Computed values

Task: estimate the r2SCAN result for ScMg$_{6}$Ag [P-6m2, hexagonal].
Answer: mean atoms-in-molecules (AIM) basin volume for Sc 55.2 Å3, mean atoms-in-molecules (AIM) basin volume for Mg 11.8 Å3 and mean atoms-in-molecules (AIM) basin volume for Ag 39.9 Å3

Q: What does r2SCAN give for SrNi$_{2}$GeP [I4mm, tetragonal]?
A: The mean atoms-in-molecules (AIM) basin volume for Sr is 17.4 Å3, the mean atoms-in-molecules (AIM) basin volume for Ni is 13.5 Å3, the mean atoms-in-molecules (AIM) basin volume for Ge is 20.2 Å3 and the mean atoms-in-molecules (AIM) basin volume for P is 20.1 Å3.

Task: estimate the r2SCAN result for Zr$_{2}$IrGe$_{2}$ [C2/m, monoclinic].
Answer: mean atoms-in-molecules (AIM) basin volume for Zr 14.8 Å3, mean atoms-in-molecules (AIM) basin volume for Ir 22.4 Å3 and mean atoms-in-molecules (AIM) basin volume for Ge 19.2 Å3

Task: estimate the r2SCAN result for LiV$_{2}$Se$_{4}$ [C2/m, monoclinic].
Answer: mean atoms-in-molecules (AIM) basin volume for Li 3.7 Å3, mean atoms-in-molecules (AIM) basin volume for V 10.1 Å3 and mean atoms-in-molecules (AIM) basin volume for Se 29.5 Å3

Task: estimate the r2SCAN result for LaAl [Cmcm, orthorhombic].
Answer: mean atoms-in-molecules (AIM) basin volume for La 26.2 Å3 and mean atoms-in-molecules (AIM) basin volume for Al 27.0 Å3

Q: What does r2SCAN give for Sc3Rh4In [R-3m]?
A: The mean atoms-in-molecules (AIM) basin volume for Sc is 9.9 Å3, the mean atoms-in-molecules (AIM) basin volume for Rh is 21.3 Å3 and the mean atoms-in-molecules (AIM) basin volume for In is 16.3 Å3.

Task: estimate the r2SCAN result for MoNiSi [Pnma, orthorhombic].
Answer: mean atoms-in-molecules (AIM) basin volume for Mo 14.1 Å3, mean atoms-in-molecules (AIM) basin volume for Ni 11.6 Å3 and mean atoms-in-molecules (AIM) basin volume for Si 11.9 Å3

Task: estimate the r²SCAN+U result for Ac$_{2}$CuPdO$_{6}$ [P2$_{1}$/c, monoclinic].
Answer: mean atoms-in-molecules (AIM) basin volume for Cu 8.3 Å3, mean atoms-in-molecules (AIM) basin volume for Pd 10.6 Å3, mean atoms-in-molecules (AIM) basin volume for Ac 20.0 Å3 and mean atoms-in-molecules (AIM) basin volume for O 11.7 Å3

Task: estimate the r2SCAN result for hexagonal Laves phase SmOs$_{2}$.
Answer: mean atoms-in-molecules (AIM) basin volume for Sm 16.2 Å3 and mean atoms-in-molecules (AIM) basin volume for Os 19.4 Å3

Q: What does r2SCAN give for SrCa$_{3}$N$_{2}$Br$_{2}$ [Pm, monoclinic]?
A: The mean atoms-in-molecules (AIM) basin volume for Sr is 18.2 Å3, the mean atoms-in-molecules (AIM) basin volume for Ca is 13.7 Å3, the mean atoms-in-molecules (AIM) basin volume for N is 22.2 Å3 and the mean atoms-in-molecules (AIM) basin volume for Br is 34.0 Å3.

Q: What does r²SCAN+U give for Ra$_{2}$SrPuO$_{6}$ [P2$_{1}$/c, monoclinic]?
A: The mean atoms-in-molecules (AIM) basin volume for Ra is 27.8 Å3, the mean atoms-in-molecules (AIM) basin volume for Sr is 15.9 Å3, the mean atoms-in-molecules (AIM) basin volume for Pu is 13.6 Å3 and the mean atoms-in-molecules (AIM) basin volume for O is 15.4 Å3.

Q: What does r2SCAN give for ZrNi$_{12}$Al$_{3}$ [P4/mmm, tetragonal]?
A: The mean atoms-in-molecules (AIM) basin volume for Zr is 11.7 Å3, the mean atoms-in-molecules (AIM) basin volume for Ni is 13.0 Å3 and the mean atoms-in-molecules (AIM) basin volume for Al is 5.2 Å3.